First-principles data

Cu₃MnO₆ (P3̄m1) was studied in r2SCAN+U, where its net magnetic moment equals 4.0 μB per formula unit.